Calculated properties

We ran rev-vdW-DF2 on MgZnPb2As4 in I-4 and found that its unit cell volume is 455.6 Å³, its number of formula units Z is 2 and its volume per atom is 28.47 Å³.

We ran PET-OMat-S (machine-learned potential) on Tl2Ga2SeTe3 in Fmm2 and found that its unit cell volume is 1006 Å³ and its number of formula units Z is 4.

When Fe₂CrCSn in #123 is calculated with HSE06 (remark: doubtful), the unit cell volume (Z = 1) is 70.63 Å³ and the volume per atom is 14.13 Å³.

When Cs₃OCl in #63 is calculated with r²SCAN, the unit cell volume (20 atoms) is 700.4 Å³.

When Zn₂Ga₂S₅ (zinc gallium sulfide) in #164 is calculated with PBE+D3(BJ), the unit cell volume (Z = 1) is 156.4 Å³.

We ran r²SCAN on NaBa2Nb5O15 in P4bm and found that its unit cell volume (46 atoms) is 631.1 Å³.

When Mg₃Cd₂Zn₃S₈ (magnesium cadmium zinc sulfide) in #35 is calculated with PBEsol, the unit cell volume is 696.1 Å³, the number of formula units Z is 2 and the volume per atom is 21.75 Å³.

When Cu₂ZnIn₂SeS₄ in #8 is calculated with MACE-MPA-0 (machine-learned potential), the unit cell volume is 445.6 Å³ and the number of atoms in the cell is 20.